{"formula": "B13As3", "sg": "#1", "xc": "r2SCAN+rVV10", "magnetic moment [μB per formula unit]": 0.00}
{"formula": "Mn3Se4", "sg": "#227", "xc": "DFT (r2SCAN)", "remark": "not the ground state", "total magnetic moment [μB per formula unit]": 13.00}
{"formula": "MnSnAs", "sg": "#70", "xc": "DFT (PBE)", "remark": "another spin order may be lower", "magnetic moment [μB/formula unit]": 2.5}
{"formula": "Ga2Ti4N3", "sg": "#166", "xc": "DFT (r2SCAN)", "net moment per formula unit [μB]": 0.00}